DFT results

formula & symmetry & functional & result \\
\hline
Ga4TiO8 & C2/m & PBEsol & conventional cell volume (26 atoms) 291.3 Å³ \\
orthorhombic AlB$_{3}$N$_{3}$As & Pmm2 & revPBE+D3(BJ) & cell volume V 133.6 Å³; number of formula units Z 1 \\
BaRe2O8·H2O & P-1 & r²SCANh & unit cell volume (56 atoms) 839.4 Å³ \\
orthorhombic NiPtW$_{2}$ & Pmmm & PBE & unit cell volume (4 atoms) 58.37 Å³; volume per atom 14.59 Å³ \\